DFT results

crystal & symmetry & case & functional & result \\
\hline
BeCd2STe2 & P63mc, #186 & - & PBEsol & shear modulus (Hill average) 18.06 GPa; Young's modulus (Hill average) 48.44 GPa; elastic constant C11 71.80 GPa; elastic constant C12 35.08 GPa; elastic constant C13 35.20 GPa \\
Pb2ZnWO6 & I4/m & at 3 GPa & HSE06 & calculated band gap 3.43 eV \\